First-principles data

1. trigonal Co$_6$NiTa$_2$Si$_2$ in P3m1, no. 156: PBEsol+DMFT electronic specific heat coefficient 24.83 mJ/(mol K²)
2. trigonal Hf$_4$MoS$_8$Te$_2$ in P3m1, no. 156: PBEsol+DMFT electronic specific heat coefficient 8.36 mJ/(mol K²)